With r2SCAN+U, we obtain for SrBiMnFeO6 (space group #146) a lattice vibrational entropy at 50 K of 16 J/(mol K), a lattice vibrational entropy at 100 K of 56 J/(mol K), a lattice vibrational entropy at 200 K of 143 J/(mol K), a lattice vibrational entropy at 298 K of 216 J/(mol K), a lattice vibrational entropy at 600 K of 370 J/(mol K) and a lattice vibrational entropy at 1000 K of 493 J/(mol K).
With r2SCAN, we obtain for Ca2AgF6 (space group P-1) a lattice vibrational entropy at 50 K of 14.4 J/(mol K), a lattice vibrational entropy at 100 K of 58.5 J/(mol K), a lattice vibrational entropy at 200 K of 153.9 J/(mol K), a lattice vibrational entropy at 298 K of 227.7 J/(mol K), a lattice vibrational entropy at 600 K of 374.4 J/(mol K) and a lattice vibrational entropy at 1000 K of 486.9 J/(mol K).
With r2SCAN, we obtain for GeSiS4 (space group #82) a lattice vibrational entropy at 50 K of 15.0 J/(mol K), a lattice vibrational entropy at 100 K of 47.4 J/(mol K), a lattice vibrational entropy at 200 K of 107.4 J/(mol K), a lattice vibrational entropy at 298 K of 154.8 J/(mol K), a lattice vibrational entropy at 600 K of 249.6 J/(mol K) and a lattice vibrational entropy at 1000 K of 324.0 J/(mol K).
Calculations on MoZn7 (space group Fm-3m) with r2SCAN yield a lattice vibrational entropy at 50 K of 32.8 J/(mol K), a lattice vibrational entropy at 100 K of 106.4 J/(mol K), a lattice vibrational entropy at 200 K of 220.8 J/(mol K), a lattice vibrational entropy at 298 K of 295.2 J/(mol K), a lattice vibrational entropy at 600 K of 431.2 J/(mol K) and a lattice vibrational entropy at 1000 K of 532.8 J/(mol K).
Calculations on Mg3CdTe4 (space group P-43m) with r2SCAN+rVV10 yield a lattice vibrational entropy at 50 K of 62.4 J/(mol K), a lattice vibrational entropy at 100 K of 137.6 J/(mol K), a lattice vibrational entropy at 200 K of 248.8 J/(mol K), a lattice vibrational entropy at 298 K of 322.4 J/(mol K), a lattice vibrational entropy at 600 K of 457.6 J/(mol K) and a lattice vibrational entropy at 1000 K of 558.4 J/(mol K).
With r2SCAN, we obtain for Bi3Al5S12 (space group #230) a lattice vibrational entropy at 50 K of 76 J/(mol K), a lattice vibrational entropy at 100 K of 194 J/(mol K), a lattice vibrational entropy at 200 K of 416 J/(mol K), a lattice vibrational entropy at 298 K of 584 J/(mol K), a lattice vibrational entropy at 600 K of 910 J/(mol K) and a lattice vibrational entropy at 1000 K of 1160 J/(mol K).
Calculations on ZrNb2C2 (space group #71) with r2SCAN yield a lattice vibrational entropy at 50 K of 4.0 J/(mol K), a lattice vibrational entropy at 100 K of 21.5 J/(mol K), a lattice vibrational entropy at 200 K of 61.5 J/(mol K), a lattice vibrational entropy at 298 K of 95.5 J/(mol K), a lattice vibrational entropy at 600 K of 170.5 J/(mol K) and a lattice vibrational entropy at 1000 K of 231.0 J/(mol K).
With r2SCAN+U, we obtain for Nd2Mo2O7 (space group #88) a lattice vibrational entropy at 50 K of 18 J/(mol K), a lattice vibrational entropy at 100 K of 60 J/(mol K), a lattice vibrational entropy at 200 K of 152 J/(mol K), a lattice vibrational entropy at 298 K of 231 J/(mol K), a lattice vibrational entropy at 600 K of 399 J/(mol K) and a lattice vibrational entropy at 1000 K of 534 J/(mol K).
With r2SCAN+rVV10, we obtain for ZnMnGa4Se8 (space group #5) a lattice vibrational entropy at 50 K of 67 J/(mol K), a lattice vibrational entropy at 100 K of 183 J/(mol K), a lattice vibrational entropy at 200 K of 372 J/(mol K), a lattice vibrational entropy at 298 K of 500 J/(mol K), a lattice vibrational entropy at 600 K of 736 J/(mol K) and a lattice vibrational entropy at 1000 K of 913 J/(mol K).
With r2SCAN, we obtain for Ba2IrO6 (space group P63mc) a lattice vibrational entropy at 50 K of 31.5 J/(mol K), a lattice vibrational entropy at 100 K of 85.5 J/(mol K), a lattice vibrational entropy at 200 K of 172.8 J/(mol K), a lattice vibrational entropy at 298 K of 239.4 J/(mol K), a lattice vibrational entropy at 600 K of 378.9 J/(mol K) and a lattice vibrational entropy at 1000 K of 488.7 J/(mol K).
With r2SCAN, we obtain for Sr6TiO8 (space group #225) a lattice vibrational entropy at 50 K of 26 J/(mol K), a lattice vibrational entropy at 100 K of 98 J/(mol K), a lattice vibrational entropy at 200 K of 249 J/(mol K), a lattice vibrational entropy at 298 K of 369 J/(mol K), a lattice vibrational entropy at 600 K of 609 J/(mol K) and a lattice vibrational entropy at 1000 K of 795 J/(mol K).
With r2SCAN, we obtain for Ba2LaO3 (space group #71) a lattice vibrational entropy at 50 K of 21.6 J/(mol K), a lattice vibrational entropy at 100 K of 67.2 J/(mol K), a lattice vibrational entropy at 200 K of 143.4 J/(mol K), a lattice vibrational entropy at 298 K of 196.8 J/(mol K), a lattice vibrational entropy at 600 K of 297.0 J/(mol K) and a lattice vibrational entropy at 1000 K of 372.6 J/(mol K).